First-principles data

With PBE+U, we obtain for V<sub>2</sub>SeO<sub>6</sub> in P4<sub>2</sub>/mnm (remark: another spin order may be lower) a magnetic moment per formula unit of 2.00 μB.
With PBE, we obtain for Sr<sub>8</sub>Fe<sub>3</sub>N<sub>8</sub> in C2/m a net moment per formula unit of 0.00 μB.
Calculations on BaSr<sub>6</sub>Pd in I4/m with r2SCAN yield a net magnetic moment of 0.00 μB/formula unit.
Calculations on YZnSn in P-6m2 with r2SCAN yield a magnetic moment per formula unit of 0.00 μB.
Calculations on SrLaTiN<sub>3</sub> in C2/c with HSEsol yield a magnetic moment per formula unit of 0.00 μB.
Calculations on KAg4F3 in P-3m1 with r2SCAN yield a magnetic moment of 0.00 μB per formula unit.
Calculations on Zn5Al4 in I4/mmm with r2SCAN yield a magnetic moment of 0.00 μB/formula unit.
Calculations on Rb<sub>2</sub>ZnSnSe<sub>4</sub> in I-42m with r2SCAN yield a total spin moment of 0.00 μB/formula unit.
With r²SCAN+rVV10, we obtain for CdMn<sub>2</sub>S<sub>4</sub> in I4<sub>1</sub>/amd a net magnetic moment per formula unit of 0.00 μB.
Calculations on MgAg7Zn4 in P-1 with r2SCAN yield a magnetic moment per formula unit of 0.00 μB.
With vdW-DF-cx, we obtain for ThPa<sub>2</sub>Te<sub>3</sub> in Cmcm (remark: the magnetic order is undecided) a magnetic moment per formula unit of 1.47 μB.
Calculations on RuNiAg<sub>2</sub> in Fm-3m with LDA (remark: another spin order may be lower) yield a net magnetic moment per formula unit of 2.24 μB.
With PBEsol, we obtain for Ca2AsBr in I4_1/amd, tetragonal a total spin moment per formula unit of 0.00 μB.
Calculations on FeCo2NiB2 in Fmm2 with WC (remark: another spin order may be lower) yield a total spin moment of 4.13 μB/formula unit.
Calculations on barium titanate (BaTiO<sub>3</sub>) in P6<sub>3</sub>mc with r2SCAN yield a magnetic moment of 0.00 μB per formula unit.
With r²SCAN+rVV10, we obtain for HgZnSiS<sub>4</sub> in I-4 a magnetic moment per formula unit of 0.00 μB.